Calculated properties

the study of adsorption in HSE06+D4 (starting from r2SCAN's structures) gives the (10-1) surface of monoclinic thorium titanate (ThTi2O6) (space group C2/m) (slab: large) a HSE06-D4 adsorption energy of OH of 1.669 eV.